Calculated properties

CuAuCrO5 in C2/m
functional: r2SCAN+U
volume of the conventional unit cell (32 atoms): 615.4 Å³

Mo2SeTe3 in P3m1
functional: PBE+D3(BJ)
volume of the conventional unit cell: 137.9 Å³
number of formula units Z: 1
volume per atom: 22.99 Å³

β-InSe
functional: PBE+D2
volume of the conventional unit cell (8 atoms): 227.6 Å³

Ca4SeTe3 in Cmmm
functional: SevenNet-l3i5 (machine-learned potential)
volume of the conventional unit cell: 498.1 Å³
number of atoms in the cell: 16

Ge2SSe in R-3m
functional: MACE-MPA-0 (machine-learned potential)
volume of the conventional unit cell (hexagonal axes): 257.3 Å³
number of formula units Z: 3

LaPdZn2Si in Imm2
functional: PET-OMAD-S (machine-learned potential)
remark: doubtful: it relaxed to a cell whose proportions differ from the given one's by over 8%
volume of the conventional unit cell (Z = 2): 181.8 Å³
volume per atom: 18.18 Å³

pyrochlore Lu2Ti2O7
functional: r2SCAN+U
volume of the conventional unit cell (88 atoms): 1002 Å³

Sc7Ir2Te2 in Imm2
functional: r²SCAN
volume of the conventional unit cell: 485.8 Å³
number of atoms in the cell: 22
volume per atom: 22.08 Å³

Cd2InVAs4 in I-4
functional: r²SCAN
volume of the conventional unit cell (Z = 2): 421.2 Å³
volume per atom: 26.32 Å³

AgLi2Sb in Fm-3m
functional: PBEsol
remark: doubtful: the cell's symmetry or starting geometry may have kept it from a lower structure
volume of the conventional unit cell (Z = 4): 269.8 Å³

NbVTi4Si2C8 in Pm
functional: r²SCAN
volume of the conventional unit cell (16 atoms): 196.5 Å³

Hg4MgS5 in R-3m
functional: MACE-MPA-0 (machine-learned potential)
volume of the conventional unit cell (hexagonal axes): 634.0 Å³
number of formula units Z: 3

NbNi in P4/nmm
functional: PET-OMat-S (machine-learned potential)
volume of the conventional unit cell (4 atoms): 58.78 Å³

YRh2PtB in P4/mmm
functional: PBEsol+U
volume of the conventional unit cell: 73.18 Å³
number of formula units Z: 1

BaPd2Cd in Pmmn
functional: r2SCAN+rVV10
volume of the conventional unit cell: 199.4 Å³
number of formula units Z: 2

Pb2Si2PoO8 in R-3m
functional: r2SCAN+rVV10
volume of the conventional unit cell (hexagonal axes): 517.5 Å³
number of atoms in the cell: 39